Simulation summary

hexagonal GeSb₂Te₄ [No. 166], hole transport
functional: HSE06 + SOC
highest power factor over relaxation time (300 K): 16 ×10¹⁰ W/(m K² s)
highest power factor over relaxation time (600 K): 39 ×10¹⁰ W/(m K² s)

K₂UGeO₆ [No. 84], conduction electrons
functional: r²SCAN + SOC
remark: The electrons are so heavy that they may hop rather than move in bands, which the calculation assumes
highest power factor over relaxation time (300 K): 0.14 ×10¹⁰ W/(m K² s)
highest power factor over relaxation time (600 K): 0.077 ×10¹⁰ W/(m K² s)
highest power factor over relaxation time (900 K): 0.079 ×10¹⁰ W/(m K² s)

ordered Cd₀.₅Zn₀.₅Se [No. 122], conduction electrons
functional: HSE06 + SOC
highest power factor over relaxation time (300 K): 1.4 ×10¹⁰ W/(m K² s)
highest power factor over relaxation time (600 K): 3.9 ×10¹⁰ W/(m K² s)
highest power factor over relaxation time (900 K): 6.9 ×10¹⁰ W/(m K² s)

C₁₆H₈Cl₂Cu₂N₄O₂ [No. 2], conduction electrons
functional: HSE06 + SOC
remark: The electrons are so heavy that they may hop rather than move in bands, which the calculation assumes
highest power factor over relaxation time (300 K): 2.9 ×10¹⁰ W/(m K² s)
highest power factor over relaxation time (600 K): 2.5 ×10¹⁰ W/(m K² s)
highest power factor over relaxation time (900 K): 1.9 ×10¹⁰ W/(m K² s)

Zn(NH₃)₂Se₄ [No. 4], conduction electrons
functional: r²SCAN + SOC
highest power factor over relaxation time (300 K): 11 ×10¹⁰ W/(m K² s)
highest power factor over relaxation time (600 K): 23 ×10¹⁰ W/(m K² s)
highest power factor over relaxation time (900 K): 38 ×10¹⁰ W/(m K² s)

HfRuIrAl [F-43m], electrons
functional: HSE06 + SOC
highest power factor over relaxation time (300 K): 45 ×10¹⁰ W/(m K² s)
highest power factor over relaxation time (600 K): 86 ×10¹⁰ W/(m K² s)
highest power factor over relaxation time (900 K): 120 ×10¹⁰ W/(m K² s)

ZnAl₂B₂₈ (zinc aluminum boride) [No. 1], hole transport
functional: r²SCAN + SOC
remark: The undoped crystal's own electrons and holes change the coefficient by 10 μV/K or more up to 10¹⁹ per cm³ at 900 K, and the second set's often at heavier doping and lower temperature too. Those values hang on the gap, and on giving electrons and holes the same relaxation time. r2SCAN usually makes a gap too narrow. HSE06 gives these bands a gap of 1.27 eV
highest power factor over relaxation time (300 K): 9.2 ×10¹⁰ W/(m K² s)
highest power factor over relaxation time (600 K): 18 ×10¹⁰ W/(m K² s)
highest power factor over relaxation time (900 K): 23 ×10¹⁰ W/(m K² s)

BiS2 [C2/m], holes
functional: HSE06 + SOC
highest power factor over relaxation time (300 K): 21 ×10¹⁰ W/(m K² s)
highest power factor over relaxation time (600 K): 47 ×10¹⁰ W/(m K² s)
highest power factor over relaxation time (900 K): 64 ×10¹⁰ W/(m K² s)

RbH2PO2 [Pnma], holes
functional: r²SCAN + SOC
remark: The holes are so heavy that they may hop rather than move in bands, which the calculation assumes
highest power factor over relaxation time (300 K): 14 ×10¹⁰ W/(m K² s)
highest power factor over relaxation time (600 K): 14 ×10¹⁰ W/(m K² s)
highest power factor over relaxation time (900 K): 13 ×10¹⁰ W/(m K² s)

two-layer pseudowollastonite (CaSiO3) [C2/c], holes
functional: HSE06 + SOC
highest power factor over relaxation time (300 K): 9.9 ×10¹⁰ W/(m K² s)

ordered CuGa₀.₅Al₀.₅S₂ [No. 82], conduction electrons
functional: HSE06 + SOC
highest power factor over relaxation time (300 K): 1.9 ×10¹⁰ W/(m K² s)
highest power factor over relaxation time (600 K): 9.0 ×10¹⁰ W/(m K² s)
highest power factor over relaxation time (900 K): 24 ×10¹⁰ W/(m K² s)

GaS₂ (gallium sulfide) [No. 2], hole transport
functional: r²SCAN + SOC
remark: The undoped crystal's own electrons and holes change the coefficient by 10 μV/K or more up to 10¹⁸ per cm³ at 900 K, and the second set's often at heavier doping and lower temperature too. Those values hang on the gap, and on giving electrons and holes the same relaxation time. r2SCAN usually makes a gap too narrow. HSE06 gives these bands a gap of 2.16 eV
highest power factor over relaxation time (300 K): 15 ×10¹⁰ W/(m K² s)
highest power factor over relaxation time (600 K): 24 ×10¹⁰ W/(m K² s)
highest power factor over relaxation time (900 K): 27 ×10¹⁰ W/(m K² s)